hybrid DFT (HSE06) gives SrTiF₆·2H₂O (P2₁/c) a calculated band gap of 6.35 eV.

r²SCAN+U+rVV10 gives Mn(BF₄)₂ (C2/m) a calculated band gap of 6.02 eV.

hybrid DFT (HSE06) predicts that Na₂Np₂VS₆ (C2/m) has a calculated band gap of 1.44 eV.

MVS gives ScRhPtSn (I4̄m2) (+1.5% biaxial strain in the (110) plane) a calculated band gap of 0.00 eV.

DFT (r2SCAN) gives Ti₂Pt₃ (Cmcm) (on the lattice of Ti2Ni3) a calculated band gap of 0.00 eV.

DFT (r2SCAN) gives ordered PdSn₀.₅Si₀.₅ (Pmn2₁) a calculated band gap of 0.00 eV.

vdW-DF-C09 predicts that Ta3V3Se4 (Amm2) has a calculated band gap of 0.00 eV.

DFT (PBEsol) gives Sc₄N₃ (Pm3̄m) a calculated band gap of 0.00 eV.